First-principles data

When Sc5CuS8 [No. 216] is calculated with r2SCAN, the average frequency weighted by the Cu partial VDOS is 103 cm⁻¹, the average frequency weighted by the Sc partial VDOS is 214 cm⁻¹ and the average frequency weighted by the S partial VDOS is 240 cm⁻¹.

We ran r2SCAN+U on CaFe2Ti2(PO4)6 [R3] and found that its average frequency weighted by the Ca partial VDOS is 163 cm⁻¹, its average frequency weighted by the Fe partial VDOS is 265 cm⁻¹, its average frequency weighted by the Ti partial VDOS is 319 cm⁻¹, its average frequency weighted by the P partial VDOS is 616 cm⁻¹ and its average frequency weighted by the O partial VDOS is 496 cm⁻¹.

We ran r2SCAN on chalcopyrite zinc tin nitride and found that its average frequency weighted by the Zn partial VDOS is 177 cm⁻¹, its average frequency weighted by the Sn partial VDOS is 188 cm⁻¹ and its average frequency weighted by the N partial VDOS is 533 cm⁻¹.

When MgZn3Se4 [P-43m] is calculated with r2SCAN, the average frequency weighted by the Mg partial VDOS is 261 cm⁻¹, the average frequency weighted by the Zn partial VDOS is 143 cm⁻¹ and the average frequency weighted by the Se partial VDOS is 154 cm⁻¹.